Simulation summary

Q: What does r²SCAN give for tetragonal barium tin molybdenum nitride (Ba2SnMo2N4) in I4/mmm, #139?
A: The unit-cell volume is 331.6 Å³ and the number of formula units Z is 2.